First-principles data

We ran DFT (r2SCAN) on NiAuSb2 (P-3m1, No. 164) and found that its ΔH_f is -0.14 eV/atom.
We ran DFT (r2SCAN) on NbIr7 (Fm-3m, No. 225) and found that its density is 20.57 g/cm^3, its average distance from each atom to its closest neighbor is 2.738 Å, its lattice parameter a is 7.745 Å and its average distance from the Nb site to its 12 nearest neighbors is 2.738 Å.
When Föppl-structure Li2O2 is calculated with DFT (r2SCAN), the percent change in lattice parameter a per 1% change in volume is 0.32 and the Δc/c_0 in percent at a ΔV/V_0 of 1% is 0.37.
When CaZnGeO4 (Cmcm) is calculated with hybrid DFT (HSE06), the calculated minimum vertical gap between the valence and conduction bands is 4.23 eV and the calculated band gap including spin-orbit coupling is 4.23 eV.
We ran DFT (r2SCAN) on the neutral Cu vacancy (V_Cu) (site 1 of 2) in Cu3SbTe4 (I-42m, No. 121) (40-atom cell) and found that its DOS near E_F (about ±0.4 eV) is 0.363 states/eV per atom.
When C24H26N4S2 (P-1, No. 2) is calculated with r2SCAN+rVV10, the average electron effective mass is 4.50 m_e.
We ran r2SCAN+rVV10 on CuC2N3 (Cmcm, No. 63) and found that its mean phonon frequency ⟨ω⟩ for Cu atoms is 148 cm⁻¹, its mean phonon frequency ⟨ω⟩ for C atoms is 842 cm⁻¹ and its mean phonon frequency ⟨ω⟩ for N atoms is 615 cm⁻¹.
We ran DFT (r2SCAN) on Ba2Ag3ZnSn4 (P-4m2, No. 115) and found that its average QTAIM atomic volume of Ba is 27.9 Å³, its average QTAIM atomic volume of Ag is 24.5 Å³, its average QTAIM atomic volume of Zn is 19.8 Å³ and its average QTAIM atomic volume of Sn is 29.0 Å³.
We ran r2SCAN+rVV10 on Sr4GeP4 (P42/nmc) and found that its nearest-neighbour bond length d(Ge–P) is 2.36 Å and its nearest-neighbour bond length d(Sr–P) is 3.09 Å.
We ran DFT (r2SCAN) on LuFe10Si2 (C2/m, No. 12) and found that its bulk elastic modulus is 136 GPa.
We ran HISS on Ta4Nb4MnFe (Cmmm) and found that its calculated E_g is 0.00 eV.
When Sc3Ni2PdSn3 (P-62m) is calculated with DFT (r2SCAN), the ΔH_f is -0.69 eV/atom.
When BaHf4Te8 (R-3m, No. 166) is calculated with hybrid DFT (HSE06), the calculated E_g is 0.00 eV.
We ran r2SCAN+SOC on TlZrTaO6 (P42nm) and found that its valence-band spin splitting is 0.00 meV and its spin splitting of the conduction band is 0.00 meV.
When conduction electrons in epsilon-InSe (P-6m2, No. 187) is calculated with r2SCAN+SOC, the S at carrier concentration 1e+18 cm⁻³ and T = 900 K is -369 μV/K, the S at carrier concentration 1e+19 cm⁻³ and T = 900 K is -192 μV/K and the S at carrier concentration 1e+20 cm⁻³ and T = 900 K is -82 μV/K.
We ran DD-RSH-CAM on the O vacancy (V_O) in Rb2PbO3 (Pnma, No. 62) (site 8d at 0.01 0.12 0.73) (remark: further charges may be stable) and found that its transition level ε(+2/+1) measured from the VBM is 2.59 eV, its transition level ε(+2/+1) measured down from the CBM is 1.66 eV, its transition level ε(+1/0) measured from the VBM is 2.75 eV and its transition level ε(+1/0) measured down from the CBM is 1.50 eV.
When LaNi2Rh3 (P6/mmm, No. 191) is calculated with DFT (r2SCAN), the width of the photon-energy range with hyperbolic dispersion is 0.00 eV and the average interband ε₂ between 800 and 2500 nm is 54.
We ran hybrid DFT (HSE06) on Zr3Ti4As4 (Immm, No. 71) and found that its DOS near E_F (about ±0.4 eV) is 0.447 states/eV per atom.
We ran DFT (r2SCAN) on YGeF7 (P21, No. 4) and found that its average electron effective mass is 0.84 m_e.
We ran PET-OMat-S (machine-learned potential) on fergusonite LuNbO4 (C2/c) and found that its bulk elastic modulus is 148 GPa.
We ran r2SCAN shifted to the HSE06 gap on Sr5Nb4O15 (P-3m1, No. 164) and found that its n(0) is 2.10, its high-frequency dielectric constant is 4.40, its n at 589 nm is 2.15, its birefringence in the long-wavelength limit is 0.093, its birefringence at 589 nm is 0.102 and its Abbe number is 27.
When V5RhIr4 (P4/mmm, No. 123) is calculated with DFT (r2SCAN), the intensity reflection coefficient at 450 nm is 64 %, the intensity reflection coefficient at 550 nm is 62 %, the intensity reflection coefficient at 633 nm is 60 % and the intensity reflection coefficient at 650 nm is 60 %.
When hexagonal LaCl3 is calculated with r2SCAN+rVV10, the lattice vibrational free energy at 50 K is 29 meV/atom, the lattice vibrational free energy at 100 K is 25 meV/atom, the lattice vibrational free energy at 200 K is 6 meV/atom, the lattice vibrational free energy at 298 K is -25 meV/atom, the lattice vibrational free energy at 600 K is -161 meV/atom and the lattice vibrational free energy at 1000 K is -402 meV/atom.
When SrGeF4 (P4/nmm, No. 129) is calculated with r2SCAN+rVV10, the average electron effective mass is 0.80 m_e.
We ran r2SCAN+rVV10 on the (211) surface of NaInS2 (I-42d) and found that its surface energy σ is 0.64 J/m².
We ran r2SCAN+rVV10 with HSE06 band edges on MgF2(110) covered by tetragonal ZrO2(100) and found that its band offset VBM(film) − VBM(substrate) is 3.25 eV and its band offset CBM(film) − CBM(substrate) is -0.688 eV.
When PdCu6Zn2 (Immm, No. 71) is calculated with DFT (r2SCAN), the V_zz at the Pd nucleus is -3.19 ×10²¹ V/m², the Pd-site field-gradient asymmetry parameter is 0.70, the magnitude of e²qQ/h at the Pd site is 50.9 MHz, the highest Pd NQR frequency is 14.2 MHz, the V_zz at the Zn nucleus is 1.09 ×10²¹ V/m² and the Zn-site field-gradient asymmetry parameter is 0.86.
We ran DFT (r2SCAN) on RhIr2 (Immm, No. 71) and found that its average energy of a set of vacancies is 1.77 eV.
We ran r2SCAN+rVV10 on Ca2YAgTe4 (P2/m, No. 10) and found that its energy separation between the two highest valence bands is 0.27 eV.
We ran r2SCAN+SOC on electrons in chalcopyrite CuGaS2 (I-42d) and found that its S at carrier concentration 1e+18 cm⁻³ and T = 600 K is -367 μV/K, its S at carrier concentration 1e+19 cm⁻³ and T = 600 K is -182 μV/K and its S at carrier concentration 1e+20 cm⁻³ and T = 600 K is -60 μV/K.
We ran DFT (r2SCAN) on RhPt6Ga (Fmmm) and found that its ΔH_f is -0.21 eV/atom.
When Rb3ThCl7 (Cm, No. 8) is calculated with hybrid DFT (HSE06), the calculated E_g is 5.79 eV.